Simulation summary

compound, space group, system, functional, remark, result
triclinic C₁₂H₁₀Cu₃I₃N₆, "P1̄, No. 2", -, HSE06, -, calculated least direct gap 2.71 eV; calculated band gap with spin-orbit coupling 2.57 eV; calculated least direct gap with spin-orbit coupling 2.65 eV
orthorhombic K₄Be₄AsP₃, "Imm2, No. 44", -, SOGGA11, -, formation energy -0.44 eV per atom
triclinic NiTiMoO₆, "P1̄, No. 2", -, r2SCAN+U, -, volume 12.7 Å³ per atom
monoclinic Cu₂Sb₂S₅, "C2/m, No. 12", -, r2SCAN+rVV10, -, "electrons per atom (filled shells, Cu 3d) 9.5; band centre from the Fermi level (filled shells, Cu 3d) -2.54 eV; electrons per atom (filled shells, Sb 5s) 1.8; band centre from the Fermi level (filled shells, Sb 5s) -8.72 eV; electrons per atom (filled shells, Sb 5p) 2.5; electrons per atom (filled shells, S 3p) 4.6"
Mn6FeCo5, Immm, -, r2SCAN+SOC, -, "orbital moments (spins along b, Fe) 0.056 μB"
monoclinic Ca₂CoTaO₆, "P2₁/m, No. 11", -, HSE06, -, calculated band gap 3.10 eV
orthorhombic Sc₄CoCu₂, "Cmmm, No. 65", -, r2SCAN, -, bulk modulus 80 GPa
1L-SnO/1L-PtTeS, -, -, HSE06 with r2SCAN's spin-orbit shift, -, calculated lower sheet's gap 1.23 eV; calculated upper sheet's gap 3.96 eV
alpha-quartz SiO₂, "P3₂21, No. 154", defect pair of a Hf-for-Si substitution and a Mg-for-Si substitution, HSE06, -, transition level above valence band (-1/-2) 3.62 eV; transition level below conduction band (-1/-2) 4.16 eV
hexagonal ThZnAsN, "P6₃mc, No. 186", -, HSE06, -, calculated least direct gap 1.07 eV; calculated band gap with spin-orbit coupling 0.95 eV
monoclinic Ba₂GaSbN, "P2₁/m, No. 11", -, r2SCAN+rVV10, -, colour CIELAB (L*) 62; colour CIELAB (a*) 1; colour CIELAB (b*) -5; colour CIELAB (C*) 5
tetragonal MnNi₉Cu₂, "P4/mmm, No. 123", -, r2SCAN, "metallic, and in good metals electrons carry most of the heat", bulk over shear modulus 2.20; longitudinal sound speed 5.94 km/s; transverse sound speed 3.16 km/s; mean sound speed 3.53 km/s; Debye temperature 475 K; minimum lattice thermal conductivity 1.4 W/(m K)
La3CeO4Cl4, Pmm2, -, r2SCAN+U shifted to the HSE06 gap, -, onset of direct absorption at 1 per μm 5.69 eV; calculated onset above band gap 2.16 eV; onset of direct absorption at 10 per μm 7.35 eV; direct absorption at 589 nm 0.00 per μm; efficiency of an ideal solar cell 0.5 μm thick by direct absorption 0.0 %
rhombohedral Zn₃GaAl₄, "R3̄m, No. 166", -, r2SCAN, -, shear modulus 26 GPa; Young's modulus 70 GPa
hexagonal Ti₃C₂P, "P6₃/mmc, No. 194", -, r2SCAN, -, states at the Fermi level 0.38 per eV per atom
PaPu2F12, C2/m, -, r2SCAN+U, -, magnetisation 0.45 T; spin polarisation at Fermi level 100 %